Computed values

Mn3AuN (space group Pm-3m) | DFT-r2SCAN | CV at 50 K 25.5 J/(mol K) | CV at 100 K 61.0 J/(mol K) | CV at 200 K 93.5 J/(mol K) | CV at 298 K 107.0 J/(mol K) | CV at 600 K 119.5 J/(mol K) | CV at 1000 K 123.0 J/(mol K)
tetragonal Sr₄AlSb₄ (space group P4₂/nmc, No. 137) | r2SCAN+rVV10 | E_above_hull 47 meV/atom | E_coh 3.57 eV/atom | D(EF) 0.53 per eV per atom | Sommerfeld parameter γ from the bare DOS at EF 11.16 mJ/(mol K²) | crystal density 4.59 g/cc | formation energy with SOC -1.055 eV/atom
CoNiAg (space group Imm2), on the lattice of CoNiCu | PBEsol+DMFT | Sommerfeld coefficient γ 66.33 mJ/(mol K²)
Lu3Ni2Ge3 (space group Cmcm) | DFT-r2SCAN | E_above_hull 0.0 meV/atom | E_coh 5.09 eV/atom | D(EF) 0.29 per eV per atom | Sommerfeld parameter γ from the bare DOS at EF 5.44 mJ/(mol K²) | crystal density 10.05 g/cc